Simulation summary

ThCr2Si2-type BaRu2As2 (space group I4/mmm) by PET-OMAD-S (machine-learned potential) => unit cell volume 208.1 Å³, number of atoms in the cell 10
ordered HgS0.5Te0.5 (space group P3m1) by PET-MAD-S 1.6 (machine-learned potential) => unit cell volume 368.0 Å³, number of atoms in the cell 12
ordered MgSb1.5As0.5 (space group C2) by SevenNet-0 (machine-learned potential) => unit cell volume (12 atoms) 353.9 Å³
Ga3AlBAs5 (space group Cm) by MACE-MPA-0 (machine-learned potential) => unit cell volume 431.7 Å³, number of atoms in the cell 20
ordered Si0.125Ge0.875 (space group P3m1) by PBEsol => unit cell volume (8 atoms) 179.1 Å³
TiTa3C4 (space group Pmmm) by PET-OMat-S (machine-learned potential) => unit cell volume (Z = 1) 88.05 Å³
GeO2 (space group I-4) by r2SCAN => unit cell volume 678.0 Å³, number of atoms in the cell 30
Co6Rh (space group C2/m) by PBEsol => unit cell volume 154.9 Å³, number of formula units Z 2
LaScAl2O6 (space group P-3m1) by r2SCAN => unit cell volume 118.4 Å³, number of formula units Z 1
Sr2ZrTiO6 (space group Fm-3m) by r2SCAN+rVV10 => unit cell volume 517.5 Å³, number of atoms in the cell 40, volume per atom 12.94 Å³
Zr2PtNi (space group Pmn21) by PBEsol => unit cell volume (Z = 2) 140.2 Å³
SrPd2Ga2 (space group P4/nmm) by r2SCAN => unit cell volume 199.4 Å³, number of atoms in the cell 10
CsTlSnS3 (space group P-1) by r2SCAN+rVV10 => unit cell volume 385.7 Å³, number of atoms in the cell 12, volume per atom 32.14 Å³
MnPSe3 (space group R-3) by r2SCAN+rVV10 => unit cell volume (hexagonal axes, Z = 6) 701.7 Å³
HgC12F23 (space group P-1) by rev-vdW-DF2 => unit cell volume 977.8 Å³, number of formula units Z 2
Sc4Bi3Te (space group Cmmm) by PBEsol => unit cell volume 412.0 Å³, number of formula units Z 2
RuCoAg2Al6 (space group P3m1) by HSE06 => unit cell volume (10 atoms) 157.9 Å³
In2BiTe (space group R-3m) by r2SCAN+D4 => unit cell volume (hexagonal axes, Z = 3) 360.2 Å³, volume per atom 30.02 Å³
MgSn3Zn2O6 (space group Pm) by MACE-MPA-0+D3(BJ) (machine-learned potential) => unit cell volume (Z = 1) 182.1 Å³
GaAl5P3Sb3 (space group Cm) by LDA => unit cell volume 579.8 Å³, number of atoms in the cell 24
Hf3NbZn8 (space group P3m1) by PET-OMat-S (machine-learned potential) => unit cell volume (12 atoms) 194.4 Å³
Nb2AgC (space group P-3m1) by r2SCAN => unit cell volume 121.5 Å³, number of atoms in the cell 8, volume per atom 15.19 Å³
Zr2SbAs3S12 (space group Pm) by BLYP => unit cell volume 618.4 Å³, number of formula units Z 1
ordered Ta0.5Nb0.5C (space group P4/mmm) by r2SCAN => unit cell volume (4 atoms) 44.72 Å³, volume per atom 11.18 Å³
Cr2Re4O16(O2)·12H2O (space group P-1) by r2SCAN+rVV10 => unit cell volume (Z = 1) 647.4 Å³, volume per atom 10.79 Å³
TaCrN (space group P31m) by PBEsol => unit cell volume 101.5 Å³, number of formula units Z 3
Cs2LiLaI6 (space group C2/m) by r2SCAN+rVV10 => unit cell volume 876.8 Å³, number of formula units Z 2
tetrataenite (FeNi) by revPBE => unit cell volume 23.14 Å³, number of formula units Z 1, volume per atom 11.57 Å³
LiAgTaNbO6 (space group R3) by SevenNet-l3i5 (machine-learned potential) => unit cell volume (hexagonal axes, Z = 3) 361.9 Å³
TiTaSi4 (space group Amm2) by PBEsol => unit cell volume (Z = 2) 170.9 Å³, volume per atom 14.24 Å³
C11H16ClNO2 (space group P-1) by r2SCAN+rVV10 => unit cell volume (Z = 2) 548.7 Å³, volume per atom 8.850 Å³
MgAu2Al (space group Fm-3m) by PET-OMat-S (machine-learned potential) => unit cell volume 273.4 Å³, number of formula units Z 4